DFT results

r2SCAN predicts that YSn3 [Cmcm] has an Y 4d electron count per atom (filled states) of 2.2, a DOS-weighted average of E − EF over occupied Y 4d states of -2.21 eV, a Sn 5s electron count per atom (filled states) of 1.4, a DOS-weighted average of E − EF over occupied Sn 5s states of -7.21 eV, a Sn 5p electron count per atom (filled states) of 2.6 and a DOS-weighted average of E − EF over occupied Sn 5p states of -2.74 eV.
r2SCAN+U predicts that olivine lithium iron phosphate has a Fe 3d electron count per atom (filled states) of 6.2, an occupied Fe 3d band center relative to the valence band maximum of -3.20 eV, a P 3p electron count per atom (filled states) of 1.1, an occupied P 3p band center relative to the valence band maximum of -6.90 eV, an O 2p electron count per atom (filled states) of 5.1 and an occupied O 2p band center relative to the valence band maximum of -4.66 eV.
r2SCAN gives Cu5AlGe [P4/mmm] a Ge 4p electron count per atom (filled states) of 3.5 and a DOS-weighted average of E − EF over occupied Ge 4p states of -3.91 eV.
r2SCAN predicts that La2Ir [Cmc21] has a La 5d electron count per atom (filled states) of 2.2, a DOS-weighted average of E − EF over occupied La 5d states of -1.98 eV, a La 4f electron count per atom (filled states) of 0.2, a DOS-weighted average of E − EF over occupied La 4f states of -1.96 eV, an Ir 5d electron count per atom (filled states) of 8.0 and a DOS-weighted average of E − EF over occupied Ir 5d states of -2.57 eV.
r2SCAN gives SrHgSn [P6_3mc] a Hg 5d electron count per atom (filled states) of 9.9, a DOS-weighted average of E − EF over occupied Hg 5d states of -8.08 eV, a Sn 5s electron count per atom (filled states) of 1.7, a DOS-weighted average of E − EF over occupied Sn 5s states of -7.68 eV, a Sn 5p electron count per atom (filled states) of 3.9 and a DOS-weighted average of E − EF over occupied Sn 5p states of -2.33 eV.
r2SCAN+rVV10 gives Rb3InOS2 [C2/m] an O 2p electron count per atom (filled states) of 5.1, an occupied O 2p band center relative to the valence band maximum of -1.63 eV, a S 3p electron count per atom (filled states) of 5.1 and an occupied S 3p band center relative to the valence band maximum of -0.75 eV.
r2SCAN gives ScPt2 [I4_1/amd] a Sc 3d electron count per atom (filled states) of 1.8, a DOS-weighted average of E − EF over occupied Sc 3d states of -3.11 eV, a Pt 5d electron count per atom (filled states) of 9.0 and a DOS-weighted average of E − EF over occupied Pt 5d states of -3.55 eV.
r2SCAN predicts that YVFe10Co [Imm2] has an Y 4d electron count per atom (filled states) of 2.4, a DOS-weighted average of E − EF over occupied Y 4d states of -2.40 eV, a V 3d electron count per atom (filled states) of 3.9, a DOS-weighted average of E − EF over occupied V 3d states of -2.23 eV, a Fe 3d electron count per atom (filled states) of 6.7 and a DOS-weighted average of E − EF over occupied Fe 3d states of -2.55 eV.